## YSc2MgPd4 in #166
r2SCAN results
energy above hull: 37 meV/atom
cohesive energy: 4.62 eV/atom
states at Fermi level: 0.59 per eV per atom
unenhanced Sommerfeld coefficient: 11.12 mJ/(mol K²)
density: 7.13 g/cm³

## Nb2VSe4 in #12
r2SCAN results
energy above hull: 16 meV/atom
cohesive energy: 5.00 eV/atom
states at Fermi level: 0.31 per eV per atom
unenhanced Sommerfeld coefficient: 5.11 mJ/(mol K²)
density: 6.59 g/cm³

## Fr4NaHg3F12 in #229
r2SCAN results
energy above hull: 0.0 meV/atom
states at Fermi level: 0.28 per eV per atom
unenhanced Sommerfeld coefficient: 13.2 mJ/(mol K²)
density: 7.50 g/cm³
formation energy with spin-orbit coupling: -2.258 eV/atom

## Y2Pt2Zn in #71
r2SCAN results
energy above hull: 49 meV/atom
cohesive energy: 5.33 eV/atom
states at Fermi level: 0.56 per eV per atom
unenhanced Sommerfeld coefficient: 6.55 mJ/(mol K²)
density: 10.25 g/cm³
formation energy with spin-orbit coupling: -1.102 eV/atom

## TiSeS in #186
r²SCAN+rVV10 results
energy above hull: 8 meV/atom
cohesive energy: 4.97 eV/atom
states at Fermi level: 0.13 per eV per atom
unenhanced Sommerfeld coefficient: 0.90 mJ/(mol K²)
density: 4.16 g/cm³

## WNi9Sn2 in #123
r2SCAN results
energy above hull: 33 meV/atom
cohesive energy: 4.78 eV/atom
states at Fermi level: 0.91 per eV per atom
unenhanced Sommerfeld coefficient: 25.7 mJ/(mol K²)
density: 10.72 g/cm³
formation energy with spin-orbit coupling: -0.081 eV/atom

## Cr2Ni6Ru in C2/m
r2SCAN results
energy above hull: 53 meV/atom
cohesive energy: 4.52 eV/atom
states at Fermi level: 1.06 per eV per atom
unenhanced Sommerfeld coefficient: 22.50 mJ/(mol K²)
density: 9.04 g/cm³

## Y4GaS2 in Cmcm
r2SCAN results
energy above hull: 2 meV/atom
cohesive energy: 5.15 eV/atom
states at Fermi level: 0.59 per eV per atom
unenhanced Sommerfeld coefficient: 9.73 mJ/(mol K²)
density: 4.82 g/cm³

## Ni2Te3 in #167
r2SCAN results
energy above hull: 56 meV/atom
cohesive energy: 3.39 eV/atom
states at Fermi level: 0.56 per eV per atom
unenhanced Sommerfeld coefficient: 6.60 mJ/(mol K²)
density: 7.70 g/cm³
formation energy with spin-orbit coupling: -0.161 eV/atom
experimental value: NiTe1.5 (alloy): density 7.87 g/cm³ (powder, X-ray density)

## Ba2Ag7In in P-4m2
r2SCAN results
energy above hull: 45 meV/atom
cohesive energy: 2.86 eV/atom
states at Fermi level: 0.35 per eV per atom
unenhanced Sommerfeld coefficient: 8.2 mJ/(mol K²)
density: 7.47 g/cm³

## Pu2Pd2In in #127
r2SCAN results
energy above hull: 0.0 meV/atom
cohesive energy: 4.10 eV/atom
states at Fermi level: 1.07 per eV per atom
unenhanced Sommerfeld coefficient: 12.55 mJ/(mol K²)
density: 11.82 g/cm³
formation energy with spin-orbit coupling: -0.669 eV/atom

## Pd3Ge in Cmcm
r2SCAN results
energy above hull: 33 meV/atom
cohesive energy: 4.45 eV/atom
states at Fermi level: 0.46 per eV per atom
unenhanced Sommerfeld coefficient: 4.28 mJ/(mol K²)
density: 10.87 g/cm³

## Ba2Ir2Ga5 in #123
r2SCAN results
energy above hull: 56 meV/atom
cohesive energy: 4.17 eV/atom
states at Fermi level: 0.55 per eV per atom
unenhanced Sommerfeld coefficient: 11.70 mJ/(mol K²)
density: 7.15 g/cm³
formation energy with spin-orbit coupling: -0.553 eV/atom

## Pt11Ga5 in #10
r2SCAN results
energy above hull: 10 meV/atom
cohesive energy: 5.33 eV/atom
states at Fermi level: 0.39 per eV per atom
unenhanced Sommerfeld coefficient: 14.6 mJ/(mol K²)
density: 17.36 g/cm³
formation energy with spin-orbit coupling: -0.508 eV/atom

## Th2Zn17-type Sm2Zn17
r2SCAN results
energy above hull: 0.0 meV/atom
states at Fermi level: 0.20 per eV per atom
unenhanced Sommerfeld coefficient: 9.1 mJ/(mol K²)
density: 7.88 g/cm³

## Hf3Mn2Cu in #123
r2SCAN results
energy above hull: 111 meV/atom
cohesive energy: 4.97 eV/atom
states at Fermi level: 0.90 per eV per atom
unenhanced Sommerfeld coefficient: 12.78 mJ/(mol K²)
density: 11.17 g/cm³
formation energy with spin-orbit coupling: -0.072 eV/atom

## HfTi6Nb in #38
r2SCAN results
energy above hull: 80 meV/atom
cohesive energy: 5.04 eV/atom
states at Fermi level: 1.00 per eV per atom
unenhanced Sommerfeld coefficient: 18.88 mJ/(mol K²)
density: 6.43 g/cm³
formation energy with spin-orbit coupling: 0.071 eV/atom

## Y2In5Ge in #47
r2SCAN results
energy above hull: 29 meV/atom
cohesive energy: 3.51 eV/atom
states at Fermi level: 0.37 per eV per atom
unenhanced Sommerfeld coefficient: 6.88 mJ/(mol K²)
density: 7.18 g/cm³

## Ra4SbBr4 in C2/m
r²SCAN+rVV10 results
energy above hull: 100 meV/atom
cohesive energy: 3.62 eV/atom
states at Fermi level: 0.43 per eV per atom
unenhanced Sommerfeld coefficient: 9.18 mJ/(mol K²)
density: 5.38 g/cm³
formation energy with spin-orbit coupling: -1.904 eV/atom

## Gd2Zn17 in R-3m
r2SCAN results
energy above hull: 0.0 meV/atom
cohesive energy: 2.02 eV/atom
states at Fermi level: 0.21 per eV per atom
unenhanced Sommerfeld coefficient: 9.5 mJ/(mol K²)
density: 8.01 g/cm³

## Zr4NbC5 in #139
r2SCAN results
energy above hull: 17 meV/atom
cohesive energy: 7.66 eV/atom
states at Fermi level: 0.21 per eV per atom
unenhanced Sommerfeld coefficient: 5.0 mJ/(mol K²)
density: 6.78 g/cm³

## AgAl in #166
r2SCAN results
energy above hull: 18 meV/atom
cohesive energy: 3.26 eV/atom
states at Fermi level: 0.25 per eV per atom
unenhanced Sommerfeld coefficient: 1.20 mJ/(mol K²)
density: 6.77 g/cm³

## Y3Pt3InSn2 in #38
r2SCAN results
energy above hull: 0.0 meV/atom
cohesive energy: 5.43 eV/atom
states at Fermi level: 0.35 per eV per atom
unenhanced Sommerfeld coefficient: 7.47 mJ/(mol K²)
density: 10.28 g/cm³
formation energy with spin-orbit coupling: -1.155 eV/atom

## CaNi2Al3 in P6/mmm
r2SCAN results
energy above hull: 23 meV/atom
cohesive energy: 4.23 eV/atom
states at Fermi level: 0.42 per eV per atom
unenhanced Sommerfeld coefficient: 6.00 mJ/(mol K²)
density: 4.14 g/cm³